With r²SCAN+rVV10, we obtain for F-43m AlSb(110) on F-43m ZrCoBi(110) a work of separation of 2.10 J/m², a shortest distance across of 2.55 Å and an interface dipole of 0.206 eV. With HSE06+SOC, we obtain for holes in Cd4Al6O12Te in I-43m (remark: The holes are so heavy that they may hop rather than move in bands, which the calculation assumes) a Seebeck coefficient at 900 K (doping 1e+18 per cm³) of 808 μV/K, a Seebeck coefficient at 900 K (doping 1e+19 per cm³) of 610 μV/K, a Seebeck coefficient at 900 K (doping 1e+20 per cm³) of 411 μV/K and a Seebeck coefficient at 900 K (doping 1e+21 per cm³) of 206 μV/K. With r²SCAN+rVV10, we obtain for Ta7Ru6B8 (tantalum ruthenium boride) in P6/m, no. 175 a density of 13.43 g/cm³, an energy above competing phases of -15 meV/atom, a cohesive energy of 7.81 eV/atom and a states at Fermi level of 0.42 per eV per atom. Calculations on Zn4Pb6Se2TeS7 in Pm, no. 6 with PET-OMat-S (machine-learned potential) yield a volume of 26.5 Å³/atom. With HSE06, we obtain for La5RuTe4 (lanthanum ruthenium telluride) in I4/m, no. 87 a net moment of 0.06 μB/atom. With HSEsol, we obtain for the Hf-Zr compound HfZr4 in I4/m, no. 87 a density of states within about 0.2 eV of the Fermi level of 1.106 states/eV per atom. Calculations on the Ca-Cu-Ga compound Ca3Cu4Ga4 in I-43m, no. 217 with PBEsol yield a lowest optical phonon at the zone centre (negative if imaginary) of 79.68 cm⁻¹. Calculations on CrRbO3Cl in P2_1/c, no. 14 with r²SCAN yield a field gradient Vzz (Rb) of 2.60 ×10²¹ V/m², a field gradient's asymmetry (Rb) of 0.87, a quadrupole coupling size (Rb) of 8.41 MHz, a highest NQR line (Rb) of 4.71 MHz, a field gradient Vzz (Cr) of 5.96 ×10²¹ V/m² and a field gradient's asymmetry (Cr) of 0.10. Calculations on Mg3Zr9C2N10 in P-3m1 (wavelength: 555, thickness: 200) with PBEsol, from the optical spectrum yield a plasma energy of the free electrons of 4.82 eV. With r²SCAN+rVV10, we obtain for SrCaN in P21/m a volume of 26.6 Å³/atom. Calculations on Ba6AsS4 in Cmcm, no. 63 with r²SCAN+rVV10 yield an electrons per atom (filled shells, S 3p) of 5.5 and a band centre from the Fermi level (filled shells, S 3p) of -3.56 eV. Calculations on MgRuCoSi in F-43m with HSE06 yield a density of states within about 0.2 eV of the Fermi level of 0.247 states/eV per atom and a mean Fermi velocity of 8.975 10⁵ m/s.